tetragonal Ir2Zn2Ga in P4/mbm, substitutional In on the Zn site, 1 out of 12 by PBEsol → energy of substitution 0.23 eV
orthorhombic Ta2Nb10Sn3As in Pmmm, substitutional Mg on the Sn site (next to 10 Nb and 2 Ta), 1 out of 6 by r²SCAN+SOC → energy of substitution 1.93 eV
cubic TiAl3, substitutional Nb on the Ti site, 1 out of 8 by r²SCAN+D3(BJ)-ATM → energy of substitution 0.40 eV
hexagonal Nb3Te4 in P63/m, substitutional vanadium on the Nb site, 1 out of 12 by BLYP (remark: doubtful: it includes the strain energy of another functional's geometry) → energy of substitution 0.53 eV
rhombohedral Li4BaAs2 in R-3m, substitutional Te on the As site, 1 out of 14 by PBEsol → energy of substitution -0.38 eV
L10 NbIr, substitutional Li on the Ir site, 1 out of 16 by optB88-vdW (remark: doubtful: it includes the strain energy of another functional's geometry) → energy of substitution 1.65 eV
trigonal Sr6PdNi in P-31c, substitutional Pt on the Pd site, 1 out of 4 by SevenNet-0 (machine-learned potential) → energy of substitution -0.71 eV
tetragonal Fe4Co3Pd in I4/mmm, substitutional Rh on the Co site (next to 4 Co and 8 Fe), 1 out of 12 by HSE06 (remark: doubtful: it includes the strain energy of another functional's geometry) → energy of substitution -0.78 eV
orthorhombic Y5Ni2Te in Fmmm, substitutional Se on the Te site, 1 out of 4 by SevenNet-0 (machine-learned potential) → energy of substitution -0.10 eV
Sc3GaN4 in C2/m, Si substituting for Ga, 1 in 4 by r²SCAN+SOC → energy of substitution -0.01 eV
orthorhombic CsNpCuS3 in Cmcm, substitutional Ni on the Cu site, 1 out of 6 by PET-OMat-S (machine-learned potential) → energy of substitution 0.06 eV
orthorhombic Sr2Rh4ZnGa3 in C222, substitutional Sn on the Ga site (4-fold site), 1 out of 9 by r2SCAN → energy of substitution 0.13 eV
HfRuRhIn in F-43m, Al substituting for In, 1 in 8 by PBEsol → energy of substitution -1.06 eV
hexagonal ZrTiAs2 in P63mc, substitutional Mo on the Ti site, 1 out of 8 by PBEsol → energy of substitution 2.10 eV
monoclinic ZrTiSi2O8 in Cm, substitutional Ta on the Ti site, 1 out of 4 by optB88-vdW (remark: doubtful: it includes the strain energy of another functional's geometry) → energy of substitution 1.54 eV
tetragonal Cu2HgI4 in P-42m, substitutional In on the Hg site, 1 out of 4 by LDA (remark: doubtful: it includes the strain energy of another functional's geometry) → energy of substitution 0.16 eV